Computed values

Calculations on face-centered cubic Ir with DFT (PBEsol) yield a volume of the conventional unit cell of 56.19 Å³ and a number of atoms in the cell of 4. With PBE+D3(BJ), we obtain for monoclinic AsSbSc$_{2}$Se$_{4}$Te$_{2}$ (#6) a cell volume V (10 atoms) of 251.6 Å³. With r2SCAN+rVV10, we obtain for UO2(O2)·4H2O (C2/c) a cell volume V of 636.5 Å³ and a number of formula units Z of 4. With MACE-MPA-0 (machine-learned potential), we obtain for trigonal CGeSi (#156) a unit cell volume (Z = 2) of 84.13 Å³ and a volume per atom of 14.02 Å³. Calculations on rhombohedral Co$_{6}$Nb$_{6}$Ta (#166) with r2SCAN meta-GGA yield a unit cell volume (hexagonal axes) of 556.9 Å³, a number of formula units Z of 3 and a volume per atom of 14.28 Å³. With r2SCAN+rVV10, we obtain for Sr3Se2Br2 (R-3m) a unit cell volume (hexagonal axes, Z = 3) of 690.9 Å³. With HSE06+D3, we obtain for tetragonal AuBSe$_{2}$ (#122) a unit cell volume (16 atoms) of 290.2 Å³. With r2SCAN+U, we obtain for rhombohedral AcB$_{4}$Mo$_{3}$O$_{12}$ (#155) a unit cell volume (hexagonal axes) of 690.0 Å³ and a number of formula units Z of 3.